KTaO3 (potassium tantalate) in Pnma | MACE-MPA-0 (machine-learned potential) (remark: doubtful) | unit cell volume 314.1 Å³ | number of formula units Z 4
Al4InP3Sb2 in Cm | r2SCAN | unit cell volume (20 atoms) 496.5 Å³
GaAlNP in P3m1 | LDA | unit cell volume (8 atoms) 119.4 Å³
YAl2InN4 in P2/m | PBEsol | unit cell volume (Z = 1) 86.61 Å³ | volume per atom 10.83 Å³
HgS (mercury sulfide) in Pm-3m | PET-OMAD-S (machine-learned potential) | unit cell volume 38.48 Å³ | number of formula units Z 1
InTe (indium monotelluride) in P63/mmc | PBEsol | unit cell volume 118.4 Å³ | number of atoms in the cell 4 | volume per atom 29.59 Å³
Mg4Zr4Cu3AgIn4 in P-43m | r2SCAN | unit cell volume 309.8 Å³ | number of formula units Z 1 | volume per atom 19.36 Å³
Ba2LuO3F in P4/nmm | r2SCAN | unit cell volume 251.3 Å³ | number of formula units Z 2
SrTiO3 (strontium titanate) in P4mm | MACE-MPA-0 (machine-learned potential) | unit cell volume 61.73 Å³ | number of formula units Z 1
K3PtH6 in P-3m1 | r2SCAN | unit cell volume 210.0 Å³ | number of formula units Z 1
KSrSb in P4/nmm | PBE | unit cell volume (6 atoms) 268.2 Å³
PbZn4S4Te in R3m | HSE06 | unit cell volume (hexagonal axes, Z = 3) 726.6 Å³
LaFe5O12 in P-31m | r2SCAN | unit cell volume 188.6 Å³ | number of atoms in the cell 18
Cu3HgMnSbO6 in P1 | r2SCAN+U | unit cell volume (Z = 1) 160.6 Å³
NiAu5Ga2Bi2 in P3m1 | PBEsol | unit cell volume 204.8 Å³ | number of atoms in the cell 10 | volume per atom 20.48 Å³
CoCu2 in I4/mmm | MEAM (force field) | unit cell volume 70.10 Å³ | number of atoms in the cell 6
MnZnGe in I4/mmm | PBEsol | unit cell volume 170.4 Å³ | number of atoms in the cell 12
YAlCO in P63mc | SevenNet-l3i5 (machine-learned potential) | unit cell volume (8 atoms) 107.6 Å³
Pt5InP in P4/mmm | optB88-vdW | unit cell volume 114.8 Å³ | number of atoms in the cell 7
YAg3PdO4 in P-1 | r2SCAN | unit cell volume 267.8 Å³ | number of formula units Z 2 | volume per atom 14.88 Å³
RhCu2In in Cmmm | optPBE-vdW | unit cell volume 119.0 Å³ | number of atoms in the cell 8 | volume per atom 14.88 Å³
PdTe2 (palladium ditelluride) in Pa-3 | r2SCAN | unit cell volume 296.6 Å³ | number of formula units Z 4 | volume per atom 24.71 Å³
ZrSi3C2Ge2 in P3m1 | PBE | unit cell volume 120.6 Å³ | number of atoms in the cell 8
HfPd9Sn2 in P4/mmm | BEEF-vdW | unit cell volume (12 atoms) 200.7 Å³ | volume per atom 16.72 Å³